* K2BaUI8 (space group P2/m): r2SCAN+U ΔH_f -1.50 eV per atom
* NaZr2VF11 (space group C2/m): r2SCAN+U ΔH_f -3.74 eV per atom
* AgSnY₂ (space group P4/mmm): LDA+SOC (remark: doubtful: it includes the strain energy of another functional's geometry) ΔH_f -0.54 eV per atom
* CaFeSi (space group Cmme): r2SCAN+rVV10 ΔH_f -0.36 eV per atom
* CORb (space group I4/mmm): r2SCAN ΔH_f -0.92 eV per atom
* CeNp₂Se₆Tl₂ (space group C2/m): r2SCAN+rVV10 ΔH_f -1.48 eV per atom
* HfN₃Y₂ (space group C2/m): r2SCAN ΔH_f -1.98 eV per atom
* F₆PtSr (space group R3̄): r2SCAN ΔH_f -2.60 eV per atom
* KNbSe₂ (space group P6̄m2): r2SCAN+rVV10 ΔH_f -1.19 eV per atom
* Cd₂OSe (space group P4/nmm): MS1 ΔH_f -0.69 eV per atom
* ordered Si₀.₁Ge₀.₉ (space group I4̄m2): MACE-MPA-0 (machine-learned potential) ΔH_f 0.01 eV per atom
* RuSi₂TiY₂ (space group P4̄m2): r2SCAN ΔH_f -0.81 eV per atom